defect chalcopyrite HgIn2Te4 / the Wannier-Mott model (on r2SCAN's masses and permittivity) (remark: by the Wannier-Mott model) / theoretical binding energy of the exciton that the optical gap counts: 0.01 eV